{"compound": "hexagonal AgAs2Zr6", "space_group": "P-62m", "method": "r2SCAN", "remark": "metallic, and in good metals electrons carry most of the heat", "Pugh's ductility index (B/G)": 1.98, "longitudinal wave velocity [km s⁻¹]": 5.37, "S-wave velocity VS [km s⁻¹]": 2.95, "average speed of sound [km s⁻¹]": 3.29, "Debye temperature [K]": 358, "κph,min [W/mK]": 0.84}